V5Se4 [I4/m], in the unit cell of Cr5Se4
functional: PBEsol+DMFT
Sommerfeld coefficient: 18.621 mJ/(mol K²)

YMg9Zn3 [C2/m]
functional: r²SCAN
convex hull distance ΔE_hull: 18 meV/atom
crystal binding energy relative to isolated atoms: 1.95 eV per atom
total DOS at the Fermi energy: 0.30 per eV per atom
bare electronic specific heat coefficient γ: 9.2 mJ/(mol K²)
D_calc: 3.12 g/cm3

ZrCo2Sb [P63/mmc]
functional: PBEsol+DMFT
Sommerfeld coefficient: 12.296 mJ/(mol K²)

SrYNiSe3 [C2/m]
functional: r²SCAN
convex hull distance ΔE_hull: 71 meV/atom
crystal binding energy relative to isolated atoms: 4.74 eV per atom
total DOS at the Fermi energy: 0.23 per eV per atom
bare electronic specific heat coefficient γ: 3.24 mJ/(mol K²)
D_calc: 5.38 g/cm3

SrAgGa2Al [I-4m2]
functional: r²SCAN
convex hull distance ΔE_hull: 0.0 meV/atom
crystal binding energy relative to isolated atoms: 3.20 eV per atom
total DOS at the Fermi energy: 0.32 per eV per atom
bare electronic specific heat coefficient γ: 3.80 mJ/(mol K²)
D_calc: 5.68 g/cm3

Ti2RhPt [C2/m]
functional: r²SCAN
convex hull distance ΔE_hull: 25 meV/atom
crystal binding energy relative to isolated atoms: 6.01 eV per atom
total DOS at the Fermi energy: 0.77 per eV per atom
bare electronic specific heat coefficient γ: 7.24 mJ/(mol K²)
D_calc: 10.85 g/cm3
formation enthalpy with spin-orbit coupling: -0.882 eV per atom

VCu4Zn5 [P4/mmm]
functional: r²SCAN
crystal binding energy relative to isolated atoms: 2.87 eV per atom
total DOS at the Fermi energy: 0.28 per eV per atom
bare electronic specific heat coefficient γ: 6.5 mJ/(mol K²)
D_calc: 8.24 g/cm3

TaMoCo4Al2 [P4/mmm], (001) in-plane biaxial strain of +1.5%
functional: PBEsol+DMFT
Sommerfeld coefficient: 55.720 mJ/(mol K²)

MgHf2Ti2 [Cmmm]
functional: r²SCAN
convex hull distance ΔE_hull: 79 meV/atom
crystal binding energy relative to isolated atoms: 4.69 eV per atom
total DOS at the Fermi energy: 0.87 per eV per atom
bare electronic specific heat coefficient γ: 10.20 mJ/(mol K²)
D_calc: 7.87 g/cm3
formation enthalpy with spin-orbit coupling: 0.065 eV per atom

HfTi2Se6 [C2/m], (001) in-plane biaxial strain of -1.6%
functional: PBEsol+DMFT
Sommerfeld coefficient: 0.936 mJ/(mol K²)

Ca4AgSn3 [P4/mmm]
functional: r²SCAN
convex hull distance ΔE_hull: 74 meV/atom
crystal binding energy relative to isolated atoms: 3.24 eV per atom
total DOS at the Fermi energy: 0.30 per eV per atom
bare electronic specific heat coefficient γ: 5.68 mJ/(mol K²)
D_calc: 4.74 g/cm3
formation enthalpy with spin-orbit coupling: -0.615 eV per atom

PdPt6Al [P4/mmm]
functional: r²SCAN
convex hull distance ΔE_hull: 7 meV/atom
crystal binding energy relative to isolated atoms: 5.60 eV per atom
total DOS at the Fermi energy: 0.89 per eV per atom
bare electronic specific heat coefficient γ: 16.72 mJ/(mol K²)
D_calc: 18.11 g/cm3
formation enthalpy with spin-orbit coupling: -0.363 eV per atom

BeCdSi2P4 [I-4]
functional: PET-OMAD-S (machine-learned potential)
wavenumber of the lowest-lying optical phonon at the Brillouin zone centre (negative if imaginary): 99.64 cm^-1
directionally averaged linear coefficient of thermal expansion (CTE) at 300 K: 3.493 ppm/K
heat-capacity-weighted average of the mode Grüneisen parameters at 300 K: 0.509
C_p(300 K): 162.32 J/(mol K)
entropy S at T = 298.15 K: 173.92 J/(mol K)

LaCoRhSn2 [P4/nmm]
functional: r²SCAN
convex hull distance ΔE_hull: 124 meV/atom
crystal binding energy relative to isolated atoms: 4.68 eV per atom
total DOS at the Fermi energy: 0.52 per eV per atom
bare electronic specific heat coefficient γ: 6.10 mJ/(mol K²)
D_calc: 8.48 g/cm3
formation enthalpy with spin-orbit coupling: -0.551 eV per atom

Zr3CrAl2C2 [P3m1]
functional: PBEsol+DMFT
Sommerfeld coefficient: 16.224 mJ/(mol K²)

ThNiSi3 [Cmmm]
functional: r²SCAN
convex hull distance ΔE_hull: 36 meV/atom
crystal binding energy relative to isolated atoms: 5.57 eV per atom
total DOS at the Fermi energy: 0.29 per eV per atom
bare electronic specific heat coefficient γ: 3.40 mJ/(mol K²)
D_calc: 7.17 g/cm3
formation enthalpy with spin-orbit coupling: -0.656 eV per atom

WIrCo2 [Cmcm], (010) in-plane biaxial strain of -1.6%
functional: PBEsol+DMFT
Sommerfeld coefficient: 12.648 mJ/(mol K²)

La4As2N2Se [C2/m]
functional: r2SCAN+rVV10
convex hull distance ΔE_hull: 96 meV/atom
crystal binding energy relative to isolated atoms: 5.63 eV per atom
total DOS at the Fermi energy: 0.04 per eV per atom
bare electronic specific heat coefficient γ: 0.90 mJ/(mol K²)
D_calc: 5.48 g/cm3

Sc2O3 [R-3]
functional: GGA-PBEsol
wavenumber of the lowest-lying optical phonon at the Brillouin zone centre (negative if imaginary): 192.0 cm^-1
directionally averaged linear coefficient of thermal expansion (CTE) at 300 K: 6.048 ppm/K
heat-capacity-weighted average of the mode Grüneisen parameters at 300 K: 1.006
C_p(300 K): 96.30 J/(mol K)
entropy S at T = 298.15 K: 82.50 J/(mol K)
observed: Sc2O3 (Ia-3): linear thermal expansion coefficient = 7.7 10⁻⁶/K (293 to 2073 K), standard entropy = 77 J/(mol K) (298 K); Sc2O3 (Mn2O3 type, Ia-3): heat capacity = 94.2 J/(mol K) (298 K)

PaCl5 [C2/c]
functional: r2SCAN+rVV10
heat capacity C_v at 50 K: 62.4 J/(mol K)
heat capacity C_v at 100 K: 99.6 J/(mol K)
heat capacity C_v at 200 K: 130.2 J/(mol K)
heat capacity C_v at 298 K: 139.8 J/(mol K)
heat capacity C_v at 600 K: 147.0 J/(mol K)
heat capacity C_v at 1000 K: 148.8 J/(mol K)

BaAg2Se2 [Pnma]
functional: r2SCAN+rVV10
heat capacity C_v at 50 K: 69.0 J/(mol K)
heat capacity C_v at 100 K: 103.5 J/(mol K)
heat capacity C_v at 200 K: 118.5 J/(mol K)
heat capacity C_v at 298 K: 122.0 J/(mol K)
heat capacity C_v at 600 K: 124.0 J/(mol K)
heat capacity C_v at 1000 K: 124.5 J/(mol K)

PtSnSi [R-3m]
functional: r2SCAN+rVV10, harmonic
upper bound over lower bound of the lowest forbidden phonon frequency range (DFT-r2SCAN, 1 if there is none): 1.81
vibrational zero-point energy at the r²SCAN level: 31.9 meV/atom
r2SCAN vibrational entropy at 298 K: 107.1 J/(mol K)

Sc5PtIn4 [P4/mmm]
functional: r²SCAN
convex hull distance ΔE_hull: 35 meV/atom
crystal binding energy relative to isolated atoms: 4.24 eV per atom
total DOS at the Fermi energy: 0.59 per eV per atom
bare electronic specific heat coefficient γ: 13.8 mJ/(mol K²)
D_calc: 6.79 g/cm3
formation enthalpy with spin-orbit coupling: -0.695 eV per atom

Ti2AlN MAX phase
functional: r2SCAN with the coupling to phonons
Sommerfeld coefficient γ (r2SCAN, SOC-corrected where applicable): 5.52 mJ/(mol K²)
observed: Sommerfeld coefficient = 5.92 mJ/(mol K²) (MAX phase, low-temperature heat capacity)